Computed values

At the r²SCAN level, orthorhombic BaCe2NpN5 in #71 shows an energy above hull of 7 meV/atom, a cohesive energy of 5.70 eV/atom, a density of 7.99 g/cm³ and a formation energy with spin-orbit coupling of -1.476 eV/atom.